First-principles data

## columbite nickel(II) niobate
rev-vdW-DF2 results
remark: in its own antiferromagnetic order
total magnetic moment per atom: 0.0 μB/atom

## Rb₂AgPS₄ in P-1, triclinic
r2SCAN+rVV10 results
average second-order on-site IFC of Rb atoms: 31 N/m
average second-order on-site IFC of Ag atoms: 52 N/m
average second-order on-site IFC of P atoms: 359 N/m
average second-order on-site IFC of S atoms: 137 N/m

## GdTa3O9 in P21/m
DFT (r2SCAN) results
largest local spin moment inside an integration sphere: 6.89 μ_B

## Fr₄Mn₃F₁₀ in I4/mmm, tetragonal
r2SCAN+U results
first-neighbor distance r(Mn–F): 2.08 angstrom
first-neighbor distance r(Fr–F): 3.10 angstrom

## SrPdIn₂Ge in I4mm, tetragonal
DFT (r2SCAN) results
average volume of strontium atoms by Bader partitioning: 19.8 Å3
average volume of palladium atoms by Bader partitioning: 24.9 Å3
average volume of indium atoms by Bader partitioning: 23.2 Å3
average volume of germanium atoms by Bader partitioning: 26.9 Å3

## 6H-perovskite Ba₃ZnSb₂O₉
DFT (r2SCAN) results
average second-order on-site IFC of Ba atoms: 90 N/m
average second-order on-site IFC of Zn atoms: 115 N/m
average second-order on-site IFC of Sb atoms: 612 N/m
average second-order on-site IFC of O atoms: 178 N/m

## amorphous Ta56Ti37Nb7 oxide
r2SCAN+rVV10 results
remark: a learned potential made the glass
mass density: 6.203 g cm⁻³
elastic modulus: 95.351 GPa
average number of nearest neighbors per cation: 5.607
average bond distance: 1.947 angstrom
energy of formation from the elements: -3.090 eV per atom

## V₃MoS₅Se₃ in P3m1, trigonal
MS-PBEl results
calculated band gap: 0.0 eV

## PrMgSn in I4/mmm, tetragonal
DFT (r2SCAN) results
formation energy per atom: -0.7 eV per atom

## GeH3F2NOS in P-1, at 0.5 GPa
r2SCAN+D3(BJ) results
remark: doubtful
hole effective mass (harmonic mean over directions): 4.571 m_0

## Sc₃MgO in Pm-3m, cubic
DFT (r2SCAN) results
vibrational Helmholtz free energy at 50 K: 45 meV atom⁻¹
vibrational Helmholtz free energy at 100 K: 43 meV atom⁻¹
vibrational Helmholtz free energy at 200 K: 32 meV atom⁻¹
vibrational Helmholtz free energy at 298 K: 11 meV atom⁻¹
vibrational Helmholtz free energy at 600 K: -94 meV atom⁻¹
vibrational Helmholtz free energy at 1000 K: -291 meV atom⁻¹

## Ba₃In₂ in P4₃2₁2, tetragonal
DFT (r2SCAN) results
PDOS(EF) of barium 5d orbitals per eV per atom of Ba: 0.72
PDOS(EF) of indium 5s orbitals per eV per atom of In: 0.014
PDOS(EF) of indium 5p orbitals per eV per atom of In: 0.89

## cinnabar-type mercury(II) telluride, substitutional Sb on the Te site
hybrid DFT (HSE06) results
ε(-/+) − Ev: 0.24 eV
Ec − ε(-/+): 0.71 eV

## Hf₂N₂S in Immm, orthorhombic, substitutional O on the N site
r2SCAN with HSE06 band edges results
remark: further charges may be stable
ε(0/+) − Ev: 3.19 eV
Ec − ε(0/+): 0.01 eV

## SrNiC₂ in Amm2, orthorhombic
hybrid DFT (HSE06) results
calculated band gap: 0.6 eV

## T-YTaO4 in I41/a, O vacancy
r2SCAN with HSE06 band edges results
remark: further charges may be stable
ZPL position for hole capture by a center of charge +1: 3.45 eV
lattice relaxation energy for hole capture by the +1 charge state: 1.39 eV
avg. phonon energy (h⁺ capture at q = +1): 43 meV
lower limit of the Huang-Rhys parameter for hole capture at q = +1: 32.2
classical barrier for nonradiative hole capture in charge state +1: 0.77 eV
luminescence band maximum for radiative capture of a hole by the defect with charge +1: 2.07 eV

## BaAgTaSe₄ in P2₁/m, monoclinic
r2SCAN+rVV10 shifted to the HSE06 gap results
zero-frequency electronic refractive index: 2.60
clamped-ion dielectric permittivity ε(∞): 6.74
real part of the complex refractive index at 589 nm: 2.91
long-wavelength birefringence: 0.138
optical anisotropy Δn (589 nm): 0.194
direct absorption edge (α = 1 μm⁻¹): 2.46 eV

## SnZrGe₂O₇ in C2, monoclinic
DFT (r2SCAN) results
remark: without LO-TO splitting
ω_max(Γ): 889 cm^-1

## Fr₄SrCdPo₄ in I222, orthorhombic
r2SCAN+rVV10 results
modulus of elasticity in shear: 3 GPa
Young's modulus E: 9 GPa

## LiSbS2 in C2/c
DFT (r2SCAN) results
elastic stiffness C44: 10.3 GPa
elastic stiffness C55: 26.8 GPa
elastic stiffness C66: 22.8 GPa
elastic stiffness C15: 2.1 GPa
elastic stiffness C25: 0.2 GPa
elastic stiffness C35: 12.8 GPa

## C₃₂H₃₆FeN₄ in P-1, triclinic
r2SCAN+rVV10 shifted to the HSE06 gap results
calculated blueshift of the absorption onset from the bandgap: 0.12 eV
direct absorption edge (α = 10 μm⁻¹): 2.35 eV
direct contribution to the absorption coefficient at 589 nm: 0.00 per μm
ideal solar conversion efficiency of a 0.5 micron thick PV cell without phonon-assisted absorption: 15.8 %

## P63/mmc MoS2(0001) on P63/mmc MoTe2(0001)
r2SCAN+rVV10 with HSE06 band edges results
hole barrier from MoS₂ into MoTe₂: -0.322 eV
electron barrier from MoTe₂ into MoS₂: -0.0840 eV
experimental value: the interface of MoTe2 with MoS2: valence band offset 0.9 eV (in size, atomically thin van der Waals heterostructure, XPS and UV-Vis absorption), conduction band offset 0.46 eV (in size, atomically thin van der Waals heterostructure, XPS and UV-Vis absorption)

## BaSrCeBiO₆ in P-1, triclinic
hybrid DFT (HSE06) results
calculated minimum direct band gap: 1.71 eV

## hexagonal elpasolite Cs₂NaAlF₆(0001), top layer a half-occupied layer of Na, then Cs, from the bulk band edges
DFT (r2SCAN) results
surface EA: -1.4 eV

## cubic NaBr(110) deposited on cubic BeS(110)
r2SCAN+rVV10 with HSE06 band edges results
hole barrier from NaBr into BeS: -1.74 eV
electron barrier from BeS into NaBr: -0.48 eV

## Sr₂Al₂O₅ in Ima2, orthorhombic, free holes
r2SCAN+SOC results
maximum PF/τ at room temperature: 7.9 ×10¹⁰ W/(m K² s)
maximum PF/τ at 600 K: 15 ×10¹⁰ W/(m K² s)
maximum PF/τ at 900 K: 24 ×10¹⁰ W/(m K² s)

## Cu₂NiPS₄ in I-4, tetragonal
DFT (r2SCAN) results
largest local spin moment inside an integration sphere: 0.76 μ_B

## MgV₂Rh₉ in P4/mmm, tetragonal
DFT (r2SCAN) results
modulus of elasticity in shear: 129 GPa
Young's modulus E: 327 GPa
Poisson coefficient: 0.27
ρ: 10.6 g cm⁻³
bulk modulus of elasticity: 239 GPa
elastic anisotropy (universal index): 0.44

## RbMg₃CdSb₃ in Pmm2, orthorhombic
r2SCAN+rVV10 results
modulus of elasticity in shear: 13.7 GPa
Young's modulus E: 35.0 GPa
Poisson coefficient: 0.28
ρ: 4.30 g cm⁻³
bulk modulus of elasticity: 25.2 GPa
elastic anisotropy (universal index): 1.5

## ZnMn₂GaO₆ in P1, triclinic
r2SCAN+U results
mh* (19° from b*): 0.62 m_0
hole effective mass mh* at 10° to the [1−10] axis: 1.3 m_0
hole effective mass mh* at 20° to the [10−1] axis: 4.1 m_0

## Mg₂TeSe in P3m1, trigonal, substitutional Br on the Se site, growth conditions most conducive to defect formation
r2SCAN+rVV10 with HSE06 band edges results
remark: further charges may be stable
formation energy at the VBM for charge state +1: -1.32 eV
formation energy at the VBM for charge state -1: 4.36 eV

## indium gallium zinc oxide in P2/m, monoclinic, F interstitial defect, ordered alloy phase
hybrid DFT (HSE06) results
remark: F_i(+1) can rearrange into a lower defect; F_i can rearrange into a lower defect
ε(+/2+) − Ev: 0.04 eV
Ec − ε(+/2+): 2.95 eV
ε(0/+) − Ev: 0.42 eV
Ec − ε(0/+): 2.56 eV